{"compound": "CoSc3O6", "space_group": "R3", "method": "HSE06", "calculated bandgap [eV]": 4.42}